- FeTa<sub>6</sub>W [I4/mmm]: DFT-r2SCAN nearest-neighbour Ta–Fe distance 2.75 Å, nearest-neighbour Ta–W distance 2.75 Å, Ta–Ta nearest-neighbor distance 2.84 Å
- Mg2SiO4 [P-3m1], Sm on Mg's site, site 1a at 0 0 0: r2SCAN with HSE06 band edges (remark: further charges may be stable) FWHM at 300 K of the luminescence from hole capture by a centre of charge 0 0.62 eV
- In<sub>2</sub>O<sub>4</sub>Pb [Fd-3m]: BEEF-vdW (remark: without LO-TO splitting) highest Γ-point phonon frequency 533 cm^-1
- LiBaZr2F11 [I4/m]: DFT-r2SCAN principal EFG component V<sub>zz</sub> at the Li site 0.086 ×10²¹ V/m², EFG asymmetry parameter η at the Li site 0.00, absolute value of the nuclear quadrupole coupling constant of lithium 0.083 MHz, highest nuclear quadrupole resonance frequency of lithium 0.042 MHz, principal EFG component V<sub>zz</sub> at the Ba site -3.02 ×10²¹ V/m², EFG asymmetry parameter η at the Ba site 0.00
- BiO<sub>6</sub>RhSb [P-31c]: DFT-r2SCAN principal EFG component V<sub>zz</sub> at the Sb site 5.36 ×10²¹ V/m², EFG asymmetry parameter η at the Sb site 0.00, absolute value of the nuclear quadrupole coupling constant of antimony 70.4 MHz, highest nuclear quadrupole resonance frequency of antimony 21.1 MHz, principal EFG component V<sub>zz</sub> at the O site -10.1 ×10²¹ V/m², EFG asymmetry parameter η at the O site 0.14
- C32H20Cu2Mo4N4O17 [P-1]: r2SCAN+rVV10 opposite-spin valence band edge below the VBM 0.10 eV, opposite-spin CBM relative to the overall CBM 0.55 eV
- Al<sub>2</sub>CsRbS<sub>4</sub> [C2]: DFT-PBEsol average electron effective mass 0.33 mₑ
- As<sub>2</sub>Ga<sub>3</sub>InP<sub>2</sub> [P3m1], at 2 GPa: RS-DDH calculated E<sub>g</sub>^dir 1.330 eV
- Fm-3m CaSe(100) on P42/ncm AuI(001): r2SCAN+rVV10 work of interfacial separation 0.26 J/m2, minimum distance across the interface d<sub>min</sub> 3.54 Å, interface dipole 0.14 eV
- C<sub>18</sub>H<sub>22</sub>CuN<sub>4</sub>O<sub>8</sub>S<sub>2</sub> [P-1]: r2SCAN+rVV10 elastic constant C<sub>11</sub> 38.8 GPa, elastic constant C<sub>12</sub> 13.6 GPa, elastic constant C<sub>13</sub> 23.7 GPa, elastic constant C<sub>22</sub> 29.5 GPa, elastic constant C<sub>23</sub> 12.1 GPa, elastic constant C<sub>33</sub> 29.0 GPa
- Si-Zr-O-N glass (cation ratio Si:Zr = 75:25, N/(N+O) = 0.62): r2SCAN+rVV10 (remark: a learned potential made the glass) density d 3.62 g/cm^3
- InTaSe4 [C2/m]: r2SCAN+rVV10 free-carrier plasma frequency 0.45 eV, r.m.s. Fermi speed 2.82 ×10⁵ m/s, ρλ 761 ×10⁻¹⁶ Ω m², lowest free-carrier plasma energy 0.17 eV, maximum plasma frequency 0.71 eV, resistivity scaling figure of merit ρλ for the best axis 326 ×10⁻¹⁶ Ω m²
- BiLuO<sub>4</sub> [C2/c]: DFT-r2SCAN electron m* at 4° relative to the c axis 0.27 mₑ, effective electron mass in the b direction 0.33 mₑ, conduction-band effective mass 4° off the bc-plane normal 0.37 mₑ
- CaN<sub>4</sub>Th<sub>3</sub> [Pm-3m]: DFT-r2SCAN density of states at the Fermi energy including spin-orbit interaction 0.23 per eV per atom
- Ag<sub>3</sub>Li<sub>2</sub>O<sub>6</sub>Pu [C2/m]: DFT-r2SCAN shear modulus G 24.1 GPa, elastic modulus (E) 65.5 GPa, negative ratio of transverse to axial strain 0.36, ρ<sub>calc</sub> 7.31 g/cm^3, bulk modulus B 69.0 GPa, A^U 10
- ZnCr<sub>2</sub>O<sub>4</sub>(110) with a cubic CsPbBr<sub>3</sub>(110) overlayer, coincidence cell 2: r2SCAN+rVV10 work of interfacial separation 0.789 J/m2, minimum distance across the interface d<sub>min</sub> 2.30 Å, interface dipole -0.0653 eV
- BaO<sub>3</sub>Sn<sub>2</sub> [C2/m]: r2SCAN+rVV10 shifted to the HSE06 gap n(0) 2.52, electronic dielectric constant 6.33, refractive index at 589 nm 2.93, long-wavelength birefringence 0.343, optical anisotropy Δn (589 nm) 0.825, energy at which direct absorption first reaches 1 per micrometre 1.58 eV
- CaSiTeO6 [P-31c]: DFT-r2SCAN elastic constant C<sub>11</sub> 324 GPa, elastic constant C<sub>12</sub> 127 GPa, elastic constant C<sub>13</sub> 59.3 GPa, elastic constant C<sub>33</sub> 147 GPa, elastic constant C<sub>44</sub> 53.5 GPa, elastic constant C<sub>15</sub> 19.7 GPa
- Ni2Pd13 [P-1]: DFT-r2SCAN shear modulus G 58 GPa, elastic modulus (E) 156 GPa
- Ni2CoMoO6 [Pna21]: r2SCAN+U largest atomic magnetic moment 2.45 μ_B, μ<sub>0M</sub> 0.00 T, magnetic energy difference ΔE = E<sub>other</sub> − E<sub>FM</sub> (lowest-energy other order) -25 meV per magnetic atom
- Ca2Cr2O7 [P-1]: r2SCAN+U elastic constant C<sub>11</sub> 184 GPa, elastic constant C<sub>12</sub> 47.2 GPa, elastic constant C<sub>13</sub> 62.7 GPa, elastic constant C<sub>22</sub> 160 GPa, elastic constant C<sub>23</sub> 42.0 GPa, elastic constant C<sub>33</sub> 139 GPa
- CaF<sub>8</sub>Mg<sub>2</sub>Zn [Cmmm]: DFT-r2SCAN energy above the convex hull 46 meV/atom, cohesive energy of the solid 4.75 eV/atom, ρ<sub>calc</sub> 3.47 g/cm^3
- B<sub>2</sub>PPt<sub>8</sub> [C2/m]: DFT-r2SCAN elastic constant C<sub>11</sub> 268 GPa, elastic constant C<sub>12</sub> 170 GPa, elastic constant C<sub>13</sub> 178 GPa, elastic constant C<sub>22</sub> 254 GPa, elastic constant C<sub>23</sub> 171 GPa, elastic constant C<sub>33</sub> 232 GPa
- Pb<sub>2</sub>Sb<sub>2</sub>O<sub>7</sub> (lead pyroantimonate) [C2/m]: DFT-HSE06 calculated band-gap energy 2.89 eV
- La<sub>5</sub>Pd<sub>2</sub>Rh<sub>2</sub> [Cmce]: DFT-r2SCAN L* 78, a* (CIELAB colour) 1, b* coordinate in CIELAB colour space 2, C*<sub>ab</sub> 2
- HgTe<sub>2</sub>Zn [I-42d]: strained cells' stresses (r2SCAN+rVV10) longitudinal modulus C<sub>L</sub> as entered in AMSET 73 GPa
- La7Nb16N32 [Pm]: DFT-r2SCAN ρ<sub>calc</sub> 6.88 g/cm^3, decomposition energy (negative if stable) 43 meV/atom, cohesive energy of the solid 6.43 eV/atom, electronic density of states at the Fermi level N(E<sub>F</sub>) 0.22 per eV per atom
- Ge<sub>3</sub>Hf<sub>3</sub>Nb<sub>2</sub> [P6<sub>3</sub>/mcm]: DFT-r2SCAN absolute value of the nuclear quadrupole coupling constant of niobium 33.3 MHz, highest nuclear quadrupole resonance frequency of niobium 5.55 MHz, principal EFG component V<sub>zz</sub> at the Ge site 6.49 ×10²¹ V/m², EFG asymmetry parameter η at the Ge site 0.50, absolute value of the nuclear quadrupole coupling constant of germanium 30.8 MHz, highest nuclear quadrupole resonance frequency of germanium 5.02 MHz
- Au<sub>2</sub>F<sub>8</sub>Mg [C2/m], -4.5% biaxial strain in the (001) plane: r2SCAN+D3(BJ) (remark: without LO-TO splitting) highest Γ-point phonon frequency 681 cm^-1
- orthorhombic molybdenum monoboride: optB88-vdW lowest q = 0 optical phonon frequency ν<sub>opt</sub> (minus sign if imaginary) 186.0 cm^-1
- AgCl<sub>5</sub>PuRb [C2/c]: r2SCAN+rVV10 μ<sub>0M</sub> 0.24 T
- a-Al<sub>2</sub>O<sub>3</sub>/largely disordered Tl<sub>3</sub>Zr interface: r2SCAN with HSE06 band edges (remark: a learned potential made the glass; doubtful) Schottky barrier to the valence band 4.499 eV